compound; space group; case; theory; result
Y2NiIr (331); Fm-3m; no spin; r2SCAN; E_surf 1.35 J m-2
Tl5ScS4; C2/m; -; r²SCAN+rVV10; m_e* 0.39 m_0